| Compound | Symmetry | Case | Theory | Peak τ-scaled power factor σS²/τ at 300 K under the constraint abs(S) ≥ 100 μV K⁻¹ [×10¹⁰ W/(m K² s)] | Peak τ-scaled power factor σS²/τ at 600 K under the constraint abs(S) ≥ 100 μV K⁻¹ [×10¹⁰ W/(m K² s)] | Peak τ-scaled power factor σS²/τ at 900 K under the constraint abs(S) ≥ 100 μV K⁻¹ [×10¹⁰ W/(m K² s)] |
|---|---|---|---|---|---|---|
| ordered BeTe0.5Se0.5 | No. 115 | conduction electrons | r2SCAN + SOC | 2.7 | 15 | 37 |